Simulation summary

Within PBEsol, Ta2O5 in Cmmm (+1% biaxial strain in the (001) plane) is found to have a longest distance from Ta to its first shell of neighbours of 2.217 Å and a strain normal to the (001) plane of -0.107 %.
Mo4TaSe10 in P1, no. 1 (under 4.5 GPa) was studied in r²SCAN+D3(BJ), where its longest distance from Ta to its first shell of neighbours equals 2.550 Å and its change in volume equals -7.250 %.